DFT results

crystal  space group  method  absorption of a small sphere in water (400 to 700 nm) [μm²/μm³]  absorption of a small sphere in water (700 to 1350 nm) [μm²/μm³]
tetragonal Zr2AgGa2  P4/mbm  r²SCAN  15  5.0